First-principles data

compound, symmetry, method, remark, calculated absorption onset relative to the band gap [eV], absorption threshold for vertical transitions at α = 10 μm⁻¹ [eV], α at 589 nm (direct transitions only) [per μm], ideal solar cell efficiency for a 0.5 μm thick absorber with direct absorption only [%]
cesium promethium zirconium selenide Cs₂Pm₂ZrSe₆, C2/m, r²SCAN+rVV10 shifted to the HSE06 gap, 4f levels left out, 0.63, 2.96, 0.00, 5.0
barium bismuth oxide Ba₅Bi₂O₂, P4/mmm, r²SCAN+rVV10 shifted to the HSE06 gap, -, 0.27, 1.83, 13, 20.0
potassium gold thorium selenide KAuThSe₃, Cmcm, r²SCAN+rVV10 shifted to the HSE06 gap, -, 0.18, 3.20, 0.00, 10.9
K-Ga-Bi compound K₃GaBi₂, Ibam, r²SCAN+rVV10 shifted to the HSE06 gap, -, 0.16, 1.27, 29, 16.8
yttrium nickel rhodium oxide Y₂NiRhO₆, C2/m, r²SCAN+U shifted to the HSE06 gap, -, 0.07, 1.62, 26, 28.8
rubidium indium tin bromide RbIn₂Sn₂Br₇, Imm2, r²SCAN+rVV10 shifted to the HSE06 gap, -, 0.00, 2.29, 5.6, 24.1
thallium iron tin chloride TlFe₂SnCl₈, P1, r²SCAN+U+rVV10 shifted to the HSE06 gap, -, 0.79, 3.82, 0.00, 5.3
inverse perovskite Ba₃SiO, -, r²SCAN+rVV10 shifted to the HSE06 gap, -, 0.05, 1.19, 47, 18.6